## Ag<sub>4</sub>Al<sub>9</sub>Sr (space group I4/mcm, #140)
DFT-r2SCAN results
interband part of Im ε(ω) at a photon energy of 3 eV: 14
interband part of Im ε(ω) at a photon energy of 5 eV: 3.0

## Cu<sub>3</sub>Mn<sub>4</sub>O<sub>12</sub>Sr (space group Im-3, #204)
r²SCAN+U+rVV10 results
rigidity modulus: 134 GPa
Young's modulus of elasticity: 334 GPa

## SrTa<sub>2</sub>O<sub>6</sub> (strontium metatantalate) (space group C2/m, #12), at 300 kelvin
DFT-r2SCAN results
third-order anharmonic force in classically sampled thermal configurations as a percent of the harmonic force: 14
4ph percentage of the scattering rate of heat-carrying modes: 6
100 × κ<sub>C</sub>/(κ<sub>P</sub> + κ<sub>C</sub>): 3

## CaGe<sub>2</sub>PdZn (space group I-4m2, #119)
DFT-r2SCAN results
interband part of Im ε(ω) at a photon energy of 3 eV: 17
interband part of Im ε(ω) at a photon energy of 5 eV: 7.2

## Au<sub>3</sub>Y<sub>4</sub>Zn (space group P4/mmm, #123), (001) biaxial strain, ε = -3%
DFT-PBEsol results
average DOS within approximately ±0.2 eV of the Fermi level: 0.683 states/eV per atom
mean in-plane stress σ<sub>∥</sub> (positive = tensile): -3.479 GPa

## Br<sub>4</sub>HgSr (space group I4<sub>1</sub>/a, #88)
r²SCAN+rVV10 results
hole effective mass in the ab plane: 3.3 mₑ
m*<sub>h</sub>,∥c: 9.0 mₑ

## C24H24CuN6O8S2 (space group P-1)
r²SCAN+rVV10 results
μ_0M_s: 0.020 T

## Cu3POSe3 (space group Cm)
HSE06 + SOC results
Seebeck coefficient along the most conductive principal axis at 600 K without doping: -440 uV/K
Seebeck coefficient along the most conductive principal axis at 900 K without doping: -298 uV/K
intrinsic thermopower along the second most conductive direction at 600 K: -757 uV/K
intrinsic thermopower along the second most conductive direction at 900 K: -515 uV/K
Seebeck coefficient S of the undoped material at 900 K along the principal axis of lowest conductivity: 176 uV/K